Formula & Symmetry & System & Method & Remark & Result \\
\hline
orthorhombic Mg2 S2 Se1 Zn1 & Cmc21 & point defect F_S & r2SCAN with HSE06 band edges & further charges may be stable & (+1/-1) thermodynamic transition level above the valence band edge 2.92 eV; (+1/-1) thermodynamic transition level below the conduction band edge 0.89 eV \\
cubic Ca1 F6 Pb1 & Fm-3m & point defect Sb_Pb & hybrid DFT (HSE06) & further charges may be stable & (+1/0) thermodynamic transition level above the valence band edge 5.31 eV; (+1/0) thermodynamic transition level below the conduction band edge 0.68 eV \\